First-principles data

La2WO6 (Pmn21); evGW0; calculated band gap 5.07 eV
Ba6Y2W3O18 (R-3m, #166); r2SCAN; energy above hull 0.0 meV/atom; cohesive energy 6.43 eV/atom; density 7.11 g/cm³; formation energy with spin-orbit coupling -3.127 eV/atom
Cs2KCeF6 (Fm-3m); r²SCAN+U; formation energy -3.55 eV/atom
Cs2PaI4Cl2 (C2/m, #12); r²SCAN+rVV10; energy above hull 11 meV/atom; cohesive energy 3.68 eV/atom; density 4.75 g/cm³; formation energy with spin-orbit coupling -1.801 eV/atom
LaY2ScS6 (R3, #146); r²SCAN+rVV10; nearest neighbours (Sc–S) 2.60 Å; nearest neighbours (Y–S) 2.68 Å; nearest neighbours (La–S) 2.81 Å
WIr8 (I4/mmm); r2SCAN; field gradient Vzz (W) -2.54 ×10²¹ V/m²; field gradient's asymmetry (W) 0.00
AcGaAlH (P3m1, #156); r2SCAN; energy above hull 0.0 meV/atom; cohesive energy 3.71 eV/atom; density 6.77 g/cm³; formation energy with spin-orbit coupling -0.633 eV/atom
LiCdPS4 (I-4); r2SCAN; formation energy -0.75 eV/atom
Ta2NbB6 (P6/mmm, #191); r2SCAN; quadrupole coupling size (Nb) 32.2 MHz; highest NQR line (Nb) 5.37 MHz; field gradient Vzz (B) 0.04 ×10²¹ V/m²; field gradient's asymmetry (B) 0.56; quadrupole coupling size (B) 0.042 MHz; highest NQR line (B) 0.022 MHz
Ni2CoSe6 (C2/m, #12); r²SCAN+rVV10; reflectance (450 nm) 54 %; reflectance (550 nm) 51 %; reflectance (633 nm) 51 %; reflectance (650 nm) 51 %
9R perovskite barium metasilicate; r2SCAN; rms displacement at 298 K (Ba, c) 0.074 Å; rms displacement at 298 K (Ba, perpendicular to c) 0.064 Å; rms displacement at 298 K (Si, c) 0.053 Å; rms displacement at 298 K (Si, perpendicular to c) 0.064 Å; rms displacement at 298 K (O, c) 0.067 Å; rms displacement at 298 K (O, perpendicular to c) 0.073 Å
ScRu4Sn3 (I4/mmm, #139); r2SCAN; formation energy -0.38 eV/atom